Calculations on SnZn (C2/m, monoclinic) with WC yield a unit cell volume of 85.01 Å³, a number of formula units Z of 2 and a volume per atom of 21.25 Å³.